r²SCAN+rVV10 gives Bi$_2$Cs$_4$O$_5$ (P2$_1$/m) an E$_f$ of -1.5 eV atom⁻¹.
r²SCAN+U gives NiCdCl$_5$ (C2/c) a Bader partial charge averaged over Cd sites of 1.23 e, a Bader partial charge averaged over Ni sites of 1.17 e and a Bader partial charge averaged over Cl sites of -0.48 e.